ScMnGe (scandium manganese germanide) (I4/mmm, tetragonal) was studied in optPBE-vdW (remark: another spin order may be lower), where its magnetic moment per formula unit equals 1.64 μB.
Pb2MnO4 (lead manganese oxide) (P-42_1c, tetragonal) was studied in r²SCAN+U, where its net magnetic moment equals 0.00 μB per formula unit.